First-principles data

Task: estimate the GFN1-xTB (tight binding) result for B₇P₂As₃Sb₂ (space group R3m, no. 160).
Answer: unit cell volume (hexagonal axes, Z = 3) 575.3 Å³